In the lab, Al2Ca3Si3O12 (Ia-3d) shows a refractive index of 1.735 (grossular garnet, natural mineral). grossular (Al$_2$Ca$_3$Si$_3$O$_{12}$) was studied in r2SCAN+D3 (remark: of the electrons alone, at long wavelengths), where its refractive index equals 1.75 and its double refraction equals 0.000. Within r2SCANh, of the electrons alone, at long wavelengths, TaScO$_4$ (I4$_1$/a) is found to have a refractive index of 2.138 and a double refraction of 0.115. When BaLiF3 (Pm-3m) is measured, the refractive index is 1.544 (at 632.8 nm). Within r2SCAN with independent particles and r2SCAN's gap, at long wavelengths, cubic perovskite BaLiF$_3$ (with r2SCAN cell and atomic positions) is found to have a refractive index of 1.60 and a double refraction of 0.000. In experiments on BaF2 (Fm-3m), the refractive index is 1.47 (transparent region). cubic BaF$_2$ (Fm$\bar{3}$m) was studied in r2SCAN0 (remark: of the electrons alone, at long wavelengths), where its refractive index equals 1.47 and its double refraction equals 0.000.